2H-copper(I) aluminate, small hole polaron by r2SCAN meta-GGA (remark: no self-trapped carrier was found) → polaron binding energy 0.00 eV
zirconium trisulphide [P2₁/m, No. 11], small hole polaron by r²SCAN+rVV10 (remark: no self-trapped carrier was found) → polaron binding energy 0.00 eV
ScWN3 [P21/m], self-trapped hole by r2SCAN meta-GGA (remark: no self-trapped carrier was found) → polaron binding energy 0.00 eV
SrLaAgSe₂S [Cmcm, No. 63], electron trapped by its own lattice distortion by r²SCAN+rVV10 (remark: no self-trapped carrier was found) → polaron binding energy 0.00 eV
Hf₂RhIrAs₂ [Pm, No. 6], small hole polaron by r2SCAN meta-GGA (remark: no self-trapped carrier was found) → polaron binding energy 0.00 eV
α-germanium(IV) nitride, small hole polaron by r2SCAN meta-GGA → polaron binding energy 0.27 eV, trap level above the valence band edge 0.92 eV, lattice distortion energy 0.65 eV
B-tantalum(V) oxide [C2/c, No. 15], small hole polaron by r2SCAN meta-GGA → polaron binding energy 0.51 eV, trap level above the valence band edge 1.68 eV, lattice distortion energy 1.17 eV, activation energy for hopping 0.24 eV
tetradymite-type Bi2Te2Se [R-3m], self-trapped hole by r²SCAN+rVV10 (remark: no self-trapped carrier was found) → polaron binding energy 0.00 eV
SrV2O6 [C2/m], self-trapped hole by r2SCAN meta-GGA (remark: The perfect crystal gains by a distortion that a defect or a carrier set off in another calculation, so it is probably unstable at 0 K, and these numbers are for the undistorted form) → polaron binding energy 0.70 eV, trap level above the valence band edge 1.97 eV, lattice distortion energy 1.22 eV
nowackiite (Cu₆Zn₃As₄S₁₂), electron trapped by its own lattice distortion by r2SCAN meta-GGA (remark: no self-trapped carrier was found) → polaron binding energy 0.00 eV
BaS3 [P-421m], self-trapped hole by r²SCAN+rVV10 → polaron binding energy 0.08 eV, trap level above the valence band edge 0.47 eV, lattice distortion energy 0.39 eV
zircon-type ScAsO4 [I41/amd], self-trapped hole by r2SCAN meta-GGA → polaron binding energy 0.54 eV, trap level above the valence band edge 2.06 eV, lattice distortion energy 1.52 eV, activation energy for hopping 0.03 eV
Cs4Mg3H10 [Cmce], self-trapped hole by r2SCAN meta-GGA → polaron binding energy 0.39 eV, trap level above the valence band edge 2.25 eV, lattice distortion energy 1.86 eV
PtSi₃As₂ [P1, No. 1], small hole polaron by r2SCAN meta-GGA (remark: no self-trapped carrier was found) → polaron binding energy 0.00 eV
zinc fluorotitanate [R3̄, No. 148], electron trapped by its own lattice distortion by r2SCAN meta-GGA → polaron binding energy 1.21 eV, level depth from the CBM (E_CBM − E) 2.44 eV, lattice distortion energy 1.23 eV, activation energy for hopping 0.39 eV
GaAl₇N₈ [Cm, No. 8], electron trapped by its own lattice distortion by r2SCAN meta-GGA (remark: no self-trapped carrier was found) → polaron binding energy 0.00 eV
C₁₂H₁₂CdCl₂N₂O₂ [P1̄, No. 2], small hole polaron by r²SCAN+rVV10 → polaron binding energy 0.20 eV, trap level above the valence band edge 0.64 eV, lattice distortion energy 0.44 eV, activation energy for hopping 0.09 eV
B1 strontium sulphide, electron trapped by its own lattice distortion by r²SCAN+rVV10 (remark: no self-trapped carrier was found) → polaron binding energy 0.00 eV
Cu₂CdSnSe₃S [Cm, No. 8], electron trapped by its own lattice distortion by r2SCAN meta-GGA (remark: no self-trapped carrier was found) → polaron binding energy 0.00 eV
Mg₂Sn₂As₃P [C2, No. 5], electron trapped by its own lattice distortion by r²SCAN+rVV10 (remark: no self-trapped carrier was found) → polaron binding energy 0.00 eV
YMgInS₄ [Imma, No. 74], small hole polaron by r2SCAN meta-GGA → polaron binding energy 0.08 eV, trap level above the valence band edge 0.85 eV, lattice distortion energy 0.77 eV
Ba₃SrSb₂O₉ [P1̄, No. 2], small hole polaron by r2SCAN meta-GGA → polaron binding energy 0.89 eV, trap level above the valence band edge 2.50 eV, lattice distortion energy 1.61 eV
wolframite-type InVO4 [P2/c], self-trapped hole by r2SCAN meta-GGA → polaron binding energy 0.20 eV, trap level above the valence band edge 0.80 eV, lattice distortion energy 0.60 eV
Al₂CS [P4̄m2, No. 115], electron trapped by its own lattice distortion by r2SCAN meta-GGA (remark: no self-trapped carrier was found) → polaron binding energy 0.00 eV